SrAl4 (I4/mmm), Al 2p core level, reference: aluminium, in space group 225 / DFT-r2SCAN / binding energy from the Fermi level: 72.28 eV / binding energy shift: -0.42 eV / initial state part of the shift: -0.37 eV / screening part of the shift: -0.04 eV
Ti3B4 (titanium boride) (Immm), Ti 2p, reference: titanium, in space group 194 / DFT-r2SCAN / binding energy from the Fermi level: 453.53 eV / binding energy shift: -0.27 eV / initial state part of the shift: -0.57 eV / screening part of the shift: 0.29 eV
La2Ni3Si2 (P21/c), Si 2p core level, reference: silicon, in space group 227 / DFT-r2SCAN / binding energy from the Fermi level: 98.23 eV / binding energy shift: -0.56 eV / initial state part of the shift: -0.22 eV / screening part of the shift: -0.34 eV
YSc2Fe (P21/m), Y 3d core level, reference: yttrium, in space group 194 / DFT-r2SCAN / binding energy from the Fermi level: 155.58 eV / binding energy shift: -0.22 eV / initial state part of the shift: -0.34 eV / screening part of the shift: 0.12 eV